| Compound | Symmetry | Theory | States at the Fermi level [per eV per atom] |
|---|---|---|---|
| orthorhombic Ca2Pd3Ga5 | Ibam | r2SCAN | 0.38 |